Computed values

formula & symmetry & system & theory & remark & result \\
\hline
V$_{2}$Mn & #139 & (110) plane strained biaxially by -1.5% & DFT-HSE06 & - & lowest zone-centre optic mode frequency (negative when imaginary) 244.3 cm⁻¹ \\
Cu2Al2SeSTe2 & C2, No. 5 & +3% [010] uniaxial strain & DFT-r2SCAN & - & lowest zone-centre optic mode frequency (negative when imaginary) 59.15 cm⁻¹ \\
Sr6PtAg & Amm2 & - & DFT-PBEsol & - & lowest zone-centre optic mode frequency (negative when imaginary) 37.88 cm⁻¹ \\
KGaSi & P-6m2 & - & DFT-PBEsol & - & lowest zone-centre optic mode frequency (negative when imaginary) 92.78 cm⁻¹ \\
YCuGa$_{5}$ & #123 & - & PET-OMat-S (machine-learned potential) & - & lowest zone-centre optic mode frequency (negative when imaginary) 64.60 cm⁻¹ \\
Sb$_{3}$AlNAs$_{3}$ & #8 & (001) plane strained biaxially by +3% & SOGGA & - & lowest zone-centre optic mode frequency (negative when imaginary) 26.87 cm⁻¹ \\
GaAlAsBi & #156 & - & PET-OMAD-S (machine-learned potential) & metallic, and in good metals electrons carry most of the heat; the lattice part leaves out scattering by electrons, so may be too high & lowest zone-centre optic mode frequency (negative when imaginary) 26.38 cm⁻¹; average lattice thermal conductivity at room temperature 3.116 W m-1 K-1; κ$_{ph}$(300 K) perpendicular to the c axis 3.761 W m-1 K-1; c-axis component of the lattice thermal conductivity tensor at room temperature 1.825 W m-1 K-1; mean κ$_{lat}$ of the monoisotopic crystal at room temperature 3.126 W m-1 K-1 \\
hexagonal Na3P & P63/mmc & - & PET-OMAD-S (machine-learned potential) & - & lowest zone-centre optic mode frequency (negative when imaginary) 85.31 cm⁻¹ \\
CuBr$_{3}$ & #166 & with the lattice vectors of AgBr$_{3}$ & DFT-r2SCAN & - & lowest zone-centre optic mode frequency (negative when imaginary) -77.02 cm⁻¹ \\
L21 MnCo$_{2}$Si & - & (001) plane strained biaxially by +0.5% & DFT-PBEsol & - & lowest zone-centre optic mode frequency (negative when imaginary) 259.8 cm⁻¹ \\
ZrMn2O6 & P-31m & at 10 GPa & MACE-MPA-0 (machine-learned potential) & not the ground state & lowest zone-centre optic mode frequency (negative when imaginary) 170.8 cm⁻¹ \\
LaLuPS & #160 & - & DFT-PBEsol & - & lowest zone-centre optic mode frequency (negative when imaginary) 105.5 cm⁻¹; phonon-limited basal-plane resistivity at room temperature 15.28 micro-ohm cm; c-axis electron-phonon resistivity at room temperature 13.95 micro-ohm cm; EPC constant λ 0.254; electron mean free path at room temperature 11.57 nm \\
MgAg$_{2}$SiS$_{4}$ & #82 & - & HISS & - & lowest zone-centre optic mode frequency (negative when imaginary) 41.04 cm⁻¹ \\
AlBN2 & R3m & at 3 GPa & DFT-r2SCAN & - & lowest zone-centre optic mode frequency (negative when imaginary) 317.3 cm⁻¹; average lattice thermal conductivity at room temperature 29.23 W m-1 K-1; κ$_{ph}$(300 K) perpendicular to the c axis 23.62 W m-1 K-1; mean κ$_{lat}$ of the monoisotopic crystal at room temperature 29.58 W m-1 K-1 \\
lithium oxide & #225 & uniaxial [001] strain of +4.5%, laterally clamped & rigid-ion Morse (force field) & - & lowest zone-centre optic mode frequency (negative when imaginary) 426.5 cm⁻¹ \\
WMo$_{2}$ & #2 & (010) plane strained biaxially by -3% & DFT-PBEsol & - & lowest zone-centre optic mode frequency (negative when imaginary) 126.8 cm⁻¹ \\